[r2SCAN] Hf2Si contact to ZnSe(001): areal energy density of the interface = 0.09 J m-2
[r2SCAN] Y5Si3 contact to CdSe(10-10): areal energy density of the interface = -1.64 J m-2
[r2SCAN] Hf3Si2 contact to Si(111), with Pt segregation: areal energy density of the interface = 0.42 J m-2
[r2SCAN] TiGa3 contact to Si(100): areal energy density of the interface = 1.11 J m-2
[r2SCAN] NiAl contact to InGaAs2(110): areal energy density of the interface = 1.33 J m-2
[r2SCAN] Co contact to SiGe(110): areal energy density of the interface = 1.00 J m-2
[r2SCAN] ZrRh3 contact to ZnO(0001): areal energy density of the interface = -0.81 J m-2
[r2SCAN] Rh2Ge contact to InAlP2(110): areal energy density of the interface = 0.412 J m-2
[r2SCAN] Mg contact to O-terminated diamond(110): areal energy density of the interface = -2.21 J m-2
[r2SCAN] Ni2P contact to Si(110): areal energy density of the interface = 0.15 J m-2
[r2SCAN] Ti5Sn3 contact to AlGaN2(000-1): areal energy density of the interface = 0.22 J m-2
[r2SCAN] TiAl contact to InP(100): areal energy density of the interface = 0.09 J m-2